First-principles data

r2SCAN+rVV10 run on Mo2SeS3 (P-6m2) finished: closest Mo–S contact distance = 2.41 angstrom, closest Mo–Se contact distance = 2.51 angstrom
r²SCAN run on Y5In3S (P63/mcm) finished: closest Y–S contact distance = 2.77 angstrom, closest Y–In contact distance = 3.22 angstrom
r²SCAN run on Mg₇SCl₁₂ (R3̄) finished: closest Mg–Cl contact distance = 2.47 angstrom, closest Mg–S contact distance = 2.61 angstrom
r²SCAN run on Sc₂Pr₂SrO₇ (I4/mmm) finished: closest Sc–O contact distance = 2.03 angstrom, closest Pr–O contact distance = 2.29 angstrom, closest Sr–O contact distance = 2.85 angstrom
r2SCAN+rVV10 run on MgRb₂SiS₄ (Fddd) finished: closest Si–S contact distance = 2.14 angstrom, closest Mg–S contact distance = 2.40 angstrom, closest Rb–S contact distance = 3.43 angstrom
r²SCAN run on SrSO4 (I41/a) finished: closest S–O contact distance = 1.48 angstrom, closest Sr–O contact distance = 2.62 angstrom
r²SCAN run on WSiO₅ (C2/c) finished: closest Si–O contact distance = 1.61 angstrom, closest W–O contact distance = 1.90 angstrom
r²SCAN run on HfCo₂Ge (Cmcm) finished: closest Co–Ge contact distance = 2.40 angstrom, closest Co–Hf contact distance = 2.73 angstrom
r2SCAN+rVV10 run on C₈H₁₂N₆NiO₂S₂ (P2₁/c) finished: closest C–H contact distance = 1.09 angstrom, closest C–N contact distance = 1.17 angstrom, closest O–S contact distance = 1.53 angstrom, closest Ni–N contact distance = 2.03 angstrom
r²SCAN run on K2ThSi3O9 (P63/m) finished: closest Si–O contact distance = 1.61 angstrom, closest Th–O contact distance = 2.31 angstrom, closest K–O contact distance = 2.81 angstrom
r²SCAN run on AuAgPd₄ (P2/c) finished: closest Pd–Pd contact distance = 2.77 angstrom, closest Pd–Ag contact distance = 2.79 angstrom, closest Pd–Au contact distance = 2.79 angstrom
r2SCAN+U run on TaCrScO₆ (P4₂nm) finished: closest Cr–O contact distance = 1.91 angstrom, closest Ta–O contact distance = 1.97 angstrom, closest Sc–O contact distance = 2.06 angstrom
r²SCAN run on Rh₂MgSc₂ (Immm) finished: closest Mg–Rh contact distance = 2.61 angstrom, closest Sc–Rh contact distance = 2.72 angstrom
r²SCAN run on AlPt₂SrSi (P4/nmm) finished: closest Pt–Si contact distance = 2.48 angstrom, closest Pt–Al contact distance = 2.57 angstrom, closest Sr–Pt contact distance = 3.26 angstrom
r²SCAN run on Sc2Zr5O13 (R3) finished: closest Sc–O contact distance = 2.07 angstrom, closest Zr–O contact distance = 2.07 angstrom
r2SCAN+rVV10 run on C₄H₁₆Fe₃N₄Se₄ (C2/c) finished: closest N–H contact distance = 1.02 angstrom, closest H–C contact distance = 1.09 angstrom, closest N–Fe contact distance = 2.16 angstrom, closest Fe–Se contact distance = 2.35 angstrom
r²SCAN run on Ag₂Mg (Cmcm) finished: closest Mg–Ag contact distance = 2.84 angstrom, closest Ag–Ag contact distance = 2.86 angstrom
r²SCAN run on Ti2Co3Sn (P-3m1) finished: closest Ti–Co contact distance = 2.52 angstrom, closest Co–Sn contact distance = 2.62 angstrom
r2SCAN+U run on NiAgLiF₄ (Imma) finished: closest Li–F contact distance = 1.97 angstrom, closest Ni–F contact distance = 2.00 angstrom, closest Ag–F contact distance = 2.23 angstrom
r2SCAN+rVV10 run on GaIn₄AgSe₈ (P4̄2m) finished: closest Ga–Se contact distance = 2.43 angstrom, closest In–Se contact distance = 2.56 angstrom, closest Ag–Se contact distance = 2.63 angstrom
r2SCAN+rVV10 run on UCe₂Ba₃As₆ (C2/m) finished: closest U–As contact distance = 2.87 angstrom, closest Ce–As contact distance = 2.99 angstrom, closest Ba–As contact distance = 3.30 angstrom
r²SCAN run on Cu₂ScCaSi₂ (P3̄m1) finished: closest Cu–Si contact distance = 2.40 angstrom, closest Sc–Cu contact distance = 2.76 angstrom, closest Ca–Si contact distance = 3.16 angstrom
r2SCAN+rVV10 run on PaSrK₂Te₄ (P2/m) finished: closest Pa–Te contact distance = 3.07 angstrom, closest Sr–Te contact distance = 3.29 angstrom, closest K–Te contact distance = 3.43 angstrom
r2SCAN+rVV10 run on Fr3AuPo (P63/m) finished: closest Au–Au contact distance = 2.72 angstrom, closest Fr–Au contact distance = 3.48 angstrom, closest Fr–Po contact distance = 3.95 angstrom